Computed values

compound & space group & system & theory & result \\
\hline
MgNi₂H₃ & No. 64 & (001)-oriented surface & RPBE & H adsorption energy (RPBE) -0.32 eV \\
MgNi₃Ga₂ & No. 164 & (101̄2)-oriented surface & RPBE & H adsorption energy (RPBE) -0.40 eV; CH₃ adsorption energy using the revised PBE functional of Hammer, Hansen and Nørskov 0.96 eV; RPBE-calculated ΔE_ads(H) − ΔE_ads(CH₃) -1.36 eV \\
TiCoGe & No. 189 & (112̄1)-oriented surface, slab: large & RPBE & H adsorption energy (RPBE) -0.76 eV \\
Lu3Ni2Ga4 & P-6 & - & RPBE & H adsorption energy (RPBE) -0.75 eV \\
V₄Ni₁₂Cu₃Zn & No. 99 & (001)-oriented surface & RPBE & H adsorption energy (RPBE) -0.16 eV; S adsorption energy (RPBE) -1.45 eV; RPBE adsorption energy of H relative to that of S 1.29 eV \\
Fe₃Co₄Ge & No. 123 & (112)-oriented surface, slab: large & RPBE & H adsorption energy (RPBE) -0.55 eV; N adsorption energy (RPBE) -0.37 eV; RPBE adsorption energy of H relative to that of N -0.18 eV \\